Computed values

Formula & Space group & observed & Theory & Result \\
\hline
Y₁₀Mn₁₃C₁₈ & I4̄3m, #217 & - & r²SCAN & E_above_hull 0.0 meV atom⁻¹; cohesive energy E_c 5.72 eV atom⁻¹; density of states at the Fermi level 0.10 per eV per atom; bare electronic specific heat coefficient γ 9.4 mJ/(mol K²); mass density 5.74 g/cm3 \\
BaPdTlPb & Cmc2₁, #36 & - & r²SCAN & E_above_hull 0.0 meV atom⁻¹; cohesive energy E_c 3.33 eV atom⁻¹; density of states at the Fermi level 0.46 per eV per atom; bare electronic specific heat coefficient γ 4.36 mJ/(mol K²); mass density 9.47 g/cm3; formation energy per atom including spin-orbit coupling -0.592 eV atom⁻¹ \\
LaPo₂ & P4/nmm, #129 & - & r2SCAN+rVV10 & E_above_hull 0.0 meV atom⁻¹; cohesive energy E_c 4.41 eV atom⁻¹; density of states at the Fermi level 0.19 per eV per atom; bare electronic specific heat coefficient γ 1.35 mJ/(mol K²); mass density 8.91 g/cm3; formation energy per atom including spin-orbit coupling -1.275 eV atom⁻¹ \\
Hf₄N₃ & I4/mmm, #139 & - & r²SCAN & E_above_hull 76 meV atom⁻¹; cohesive energy E_c 7.31 eV atom⁻¹; density of states at the Fermi level 0.42 per eV per atom; bare electronic specific heat coefficient γ 6.86 mJ/(mol K²); mass density 13.55 g/cm3; formation energy per atom including spin-orbit coupling -1.620 eV atom⁻¹ \\
Pd₅PtAl₂ & I4/mmm, #139 & - & PBEsol+DMFT & electronic specific heat coefficient 12.088 mJ/(mol K²) \\
Li₂BeGeS₄ & I4̄, #82 & - & first-order quasi-harmonic phonons in HSE06 (with r2SCAN's k-mesh correction) & orientationally averaged CLTE at T = 300 K calculated with HSE06 11.4 ppm/°C; mean linear thermal expansion coefficient from 300 to 1000 K calculated with HSE06 13.6 ppm/°C; HSE06 Grüneisen parameter γ at 300 K 0.91; HSE06 thermal pressure coefficient at 300 K 1.69 MPa/K; B_Reuss at 300 K from HSE06 48.7 GPa; heat capacity at constant pressure at 300 K by HSE06 167.2 J/(mol K) \\
TiW2 & Fd-3m & - & PBEsol+DMFT & electronic specific heat coefficient 3.237 mJ/(mol K²) \\
UTiSe4 & P2/m & - & r2SCAN+rVV10 & E_above_hull 85 meV atom⁻¹; cohesive energy E_c 4.95 eV atom⁻¹; density of states at the Fermi level 0.41 per eV per atom; bare electronic specific heat coefficient γ 5.76 mJ/(mol K²); mass density 6.36 g/cm3; formation energy per atom including spin-orbit coupling -1.338 eV atom⁻¹ \\
MgCrNi₆ & P4/mmm, #123 & - & r²SCAN & E_above_hull 48 meV atom⁻¹; cohesive energy E_c 4.15 eV atom⁻¹; density of states at the Fermi level 0.96 per eV per atom; bare electronic specific heat coefficient γ 18.16 mJ/(mol K²); mass density 7.89 g/cm3 \\
MgPd₁₂Ag₃ & P4/mmm, #123 & - & r²SCAN & E_above_hull 19 meV atom⁻¹; cohesive energy E_c 3.86 eV atom⁻¹; density of states at the Fermi level 1.06 per eV per atom; bare electronic specific heat coefficient γ 40.0 mJ/(mol K²); mass density 10.98 g/cm3 \\
NiIn₂ & I4/mcm, #140 & - & PBEsol+DMFT & electronic specific heat coefficient 3.138 mJ/(mol K²) \\
Ga₂Te₃ & Cc, #9 & Ga2Te3 (cubic, F-43m): standard entropy = 213.4 J/(mol K) (298 K) & r2SCAN, harmonic & phonon entropy at 298 K calculated with r2SCAN 212.5 J/(mol K); ω_max(Γ) (r2SCAN, no LO-TO splitting) 233 1/cm; phonon ω_min (r2SCAN, negative if imaginary, else 0) 0 1/cm; r2SCAN-calculated lowest optical vibrational frequency at Γ (minus sign for imaginary modes) 41 1/cm; mean vibrational frequency from the r²SCAN functional 125 1/cm; zero-point energy (r2SCAN) 23.2 meV atom⁻¹ \\
Ta₅Mn & Cmmm, #65 & - & r²SCAN & E_above_hull 88 meV atom⁻¹; cohesive energy E_c 7.13 eV atom⁻¹; density of states at the Fermi level 0.96 per eV per atom; bare electronic specific heat coefficient γ 13.56 mJ/(mol K²); mass density 15.47 g/cm3; formation energy per atom including spin-orbit coupling 0.033 eV atom⁻¹ \\
V₃Cr₂Ga & P4/mmm, #123 & - & r²SCAN & E_above_hull 87 meV atom⁻¹; cohesive energy E_c 4.07 eV atom⁻¹; density of states at the Fermi level 0.68 per eV per atom; bare electronic specific heat coefficient γ 9.66 mJ/(mol K²); mass density 6.79 g/cm3 \\
Mg₃Zr₅ & Cmmm, #65 & - & r²SCAN & E_above_hull 88 meV atom⁻¹; cohesive energy E_c 4.13 eV atom⁻¹; density of states at the Fermi level 1.05 per eV per atom; bare electronic specific heat coefficient γ 19.68 mJ/(mol K²); mass density 4.90 g/cm3 \\
Ti₃Cu₂Au₂ & I4/mmm, #139 & - & r²SCAN & E_above_hull 0.0 meV atom⁻¹; cohesive energy E_c 4.44 eV atom⁻¹; density of states at the Fermi level 0.36 per eV per atom; bare electronic specific heat coefficient γ 5.95 mJ/(mol K²); mass density 10.34 g/cm3; formation energy per atom including spin-orbit coupling -0.364 eV atom⁻¹ \\